Simulation summary

DFT-r2SCAN predicts that Ge6Se5Te (space group C2/m) ([100] axis strained uniaxially by +1.5%) has an energy relative to the unstrained cell of 1.000 meV/atom and a uniaxial stress, positive in tension of 0.972 GPa.
DFT-HSE06 predicts that MgMnNb6 (space group Pm-3) ([111] axis strained uniaxially by -0.8%) has an energy relative to the unstrained cell of -0.280 meV/atom and a uniaxial stress, positive in tension of 0.767 GPa.
PET-OMat-S (machine-learned potential) gives HfTi3Mo2Pt2 (space group I4mm) (-1.2% biaxial strain in the (110) plane) an energy relative to the unstrained cell of 3.347 meV/atom and a mean in-plane stress, positive in tension of -2.702 GPa.
DFT-r2SCAN predicts that Al5CuRh4 (space group P4/mmm) (+1.2% (001) biaxial strain) has an energy relative to the unstrained cell of 3.929 meV/atom and a mean in-plane stress, positive in tension of 3.928 GPa.
r2SCAN+D3(BJ) gives GaHgBr4 (space group P-1) ((001) plane strained biaxially by +4.5%, remaining dimensions unchanged) an energy relative to the unstrained cell of 7.052 meV/atom and a mean in-plane stress, positive in tension of 0.722 GPa.
vdW-DF3-opt1 predicts that GaInSSe (space group R3m) (-1% (0001) biaxial strain) has an energy relative to the unstrained cell of 1.748 meV/atom and a mean in-plane stress, positive in tension of -1.014 GPa.
PET-OMAD-S (machine-learned potential) gives chromium tetraboride (space group Immm) (-1.6% (001) biaxial strain) an energy relative to the unstrained cell of 7.248 meV/atom and a mean in-plane stress, positive in tension of -10.39 GPa.
GFN1-xTB (tight binding) gives fcc iridium (+1.6% uniaxial deformation along [110], cell otherwise fixed) an energy relative to the unstrained cell of 5.109 meV/atom and a uniaxial stress, positive in tension of 5.245 GPa.
PET-OMAD-S (machine-learned potential) predicts that half-Heusler SnPtZr ([001] axis strained uniaxially by +3%) has an energy relative to the unstrained cell of 8.095 meV/atom and a uniaxial stress, positive in tension of 4.056 GPa.
PET-OMAD-S+D3(BJ) (machine-learned potential) predicts that wurtzite beryllium oxide (space group P63mc) ((10-10) plane strained biaxially by +2%, remaining dimensions unchanged) has an energy relative to the unstrained cell of 8.855 meV/atom and a mean in-plane stress, positive in tension of 9.977 GPa.
DFT-PBEsol predicts that BaBF5 (space group Pmn21) (+1% (001) biaxial strain) has an energy relative to the unstrained cell of 0.384 meV/atom and a mean in-plane stress, positive in tension of 0.847 GPa.
DFT-PBEsol predicts that Cs2NaCoC6N6 (space group Fm-3m) (+2.4% biaxial strain in the (001) plane) has an energy relative to the unstrained cell of 3.358 meV/atom and a mean in-plane stress, positive in tension of 1.157 GPa.
DFT (LDA) gives cadmium cyanamide (space group R-3m) (shear strain of +3.6% between the [11-20] and [1-100] directions) an energy relative to the unstrained cell of 1.605 meV/atom and a shear stress of 1.142 GPa.
r2SCAN+SOC predicts that SnCsH (space group Ama2) (shear strain of +0.75% between the [010] and [100] directions) has an energy relative to the unstrained cell of 0.009 meV/atom and a shear stress of 0.011 GPa.
DFT-PBEsol gives Pb4SnS3Se2 (space group I4/mmm) (+1% uniaxial strain along [110]) an energy relative to the unstrained cell of 1.082 meV/atom and a uniaxial stress, positive in tension of 1.329 GPa.
PET-OMat-S (machine-learned potential) predicts that cadmium diarsenide (space group I4122) (-2.25% uniaxial deformation along [110], cell otherwise fixed) has an energy relative to the unstrained cell of 2.427 meV/atom and a uniaxial stress, positive in tension of -1.325 GPa.